Simulation summary

* Li2Ga7 (space group Cm, #8): r2SCAN shifted to the HSE06 gap calculated offset of the absorption onset above the band gap 0.59 eV, optical absorption edge at 10 μm⁻¹ (direct transitions only) 1.24 eV, absorption coefficient at 589 nm from direct transitions 59 per μm, ideal solar conversion efficiency of a 0.5 micron thick PV cell without phonon-assisted absorption 4.5 %
* RbNa2MnS4 (space group I-42m, #121): r2SCAN+rVV10 shifted to the HSE06 gap calculated offset of the absorption onset above the band gap 0.12 eV, optical absorption edge at 10 μm⁻¹ (direct transitions only) 2.22 eV, absorption coefficient at 589 nm from direct transitions 5.1 per μm, ideal solar conversion efficiency of a 0.5 micron thick PV cell without phonon-assisted absorption 21.4 %
* Rb2AgRhBr6 (space group P-3m1, #164): r2SCAN+rVV10 shifted to the HSE06 gap calculated offset of the absorption onset above the band gap 0.19 eV, optical absorption edge at 10 μm⁻¹ (direct transitions only) 3.05 eV, absorption coefficient at 589 nm from direct transitions 0.00 per μm, ideal solar conversion efficiency of a 0.5 micron thick PV cell without phonon-assisted absorption 13.5 %
* CsPuVI6 (space group P312, #149): r2SCAN+U+rVV10 shifted to the HSE06 gap calculated offset of the absorption onset above the band gap 0.14 eV, optical absorption edge at 10 μm⁻¹ (direct transitions only) 4.55 eV, absorption coefficient at 589 nm from direct transitions 0.00 per μm, ideal solar conversion efficiency of a 0.5 micron thick PV cell without phonon-assisted absorption 6.3 %
* Ca2SnTe3 (space group P-3m1, #164): r2SCAN+rVV10 shifted to the HSE06 gap calculated offset of the absorption onset above the band gap 0.30 eV, optical absorption edge at 10 μm⁻¹ (direct transitions only) 2.39 eV, absorption coefficient at 589 nm from direct transitions 1.8 per μm, ideal solar conversion efficiency of a 0.5 micron thick PV cell without phonon-assisted absorption 20.2 %
* Na2GaAlTe4 (space group I-4, #82): r2SCAN+rVV10 shifted to the HSE06 gap calculated offset of the absorption onset above the band gap 0.30 eV, optical absorption edge at 10 μm⁻¹ (direct transitions only) 3.15 eV, absorption coefficient at 589 nm from direct transitions 0.00 per μm, ideal solar conversion efficiency of a 0.5 micron thick PV cell without phonon-assisted absorption 6.6 %
* Ag2PdCl2F2 (space group Cmce, #64): r2SCAN shifted to the HSE06 gap calculated offset of the absorption onset above the band gap 0.58 eV, optical absorption edge at 10 μm⁻¹ (direct transitions only) 3.49 eV, absorption coefficient at 589 nm from direct transitions 0.00 per μm, ideal solar conversion efficiency of a 0.5 micron thick PV cell without phonon-assisted absorption 4.1 %
* anti-K2NiF4-type Sr4Sb2O: r2SCAN+rVV10 shifted to the HSE06 gap calculated offset of the absorption onset above the band gap 0.16 eV, optical absorption edge at 10 μm⁻¹ (direct transitions only) 2.41 eV, absorption coefficient at 589 nm from direct transitions 4.9 per μm, ideal solar conversion efficiency of a 0.5 micron thick PV cell without phonon-assisted absorption 25.3 %
* NaHgOsO4 (space group Cmcm): r2SCAN+rVV10 shifted to the HSE06 gap calculated offset of the absorption onset above the band gap 0.54 eV, optical absorption edge at 10 μm⁻¹ (direct transitions only) 3.93 eV, absorption coefficient at 589 nm from direct transitions 2.2 per μm, ideal solar conversion efficiency of a 0.5 micron thick PV cell without phonon-assisted absorption 13.1 %
* LiTl3Ce2S6 (space group C2/m, #12): r2SCAN+rVV10 shifted to the HSE06 gap calculated offset of the absorption onset above the band gap 0.35 eV, optical absorption edge at 10 μm⁻¹ (direct transitions only) 2.31 eV, absorption coefficient at 589 nm from direct transitions 5.2 per μm, ideal solar conversion efficiency of a 0.5 micron thick PV cell without phonon-assisted absorption 21.4 %
* Rb3MnCl6 (space group P21/c, #14): r2SCAN+U+rVV10 shifted to the HSE06 gap calculated offset of the absorption onset above the band gap 0.12 eV, optical absorption edge at 10 μm⁻¹ (direct transitions only) 3.26 eV, absorption coefficient at 589 nm from direct transitions 0.00 per μm, ideal solar conversion efficiency of a 0.5 micron thick PV cell without phonon-assisted absorption 11.3 %
* Li3Ba2USe6 (space group C2/m, #12): r2SCAN+rVV10 shifted to the HSE06 gap calculated offset of the absorption onset above the band gap 0.23 eV, optical absorption edge at 10 μm⁻¹ (direct transitions only) 2.64 eV, absorption coefficient at 589 nm from direct transitions 0.00 per μm, ideal solar conversion efficiency of a 0.5 micron thick PV cell without phonon-assisted absorption 15.0 %
* RbTlGa2I4 (space group P2/m): r2SCAN+rVV10 shifted to the HSE06 gap calculated offset of the absorption onset above the band gap 0.21 eV, optical absorption edge at 10 μm⁻¹ (direct transitions only) 3.38 eV, absorption coefficient at 589 nm from direct transitions 0.00 per μm, ideal solar conversion efficiency of a 0.5 micron thick PV cell without phonon-assisted absorption 8.3 %
* Rb4ScPu3S8 (space group R-3m, #166): r2SCAN+rVV10 shifted to the HSE06 gap calculated offset of the absorption onset above the band gap 0.00 eV, optical absorption edge at 10 μm⁻¹ (direct transitions only) 2.28 eV, absorption coefficient at 589 nm from direct transitions 0.00 per μm, ideal solar conversion efficiency of a 0.5 micron thick PV cell without phonon-assisted absorption 19.4 %
* FeRuP4 (space group P2/m, #10): r2SCAN shifted to the HSE06 gap calculated offset of the absorption onset above the band gap 0.65 eV, optical absorption edge at 10 μm⁻¹ (direct transitions only) 1.92 eV, absorption coefficient at 589 nm from direct transitions 9.4 per μm, ideal solar conversion efficiency of a 0.5 micron thick PV cell without phonon-assisted absorption 15.3 %
* PuMnBe2H8 (space group P-31m, #162): r2SCAN shifted to the HSE06 gap calculated offset of the absorption onset above the band gap 0.42 eV, optical absorption edge at 10 μm⁻¹ (direct transitions only) 2.97 eV, absorption coefficient at 589 nm from direct transitions 0.00 per μm, ideal solar conversion efficiency of a 0.5 micron thick PV cell without phonon-assisted absorption 4.6 %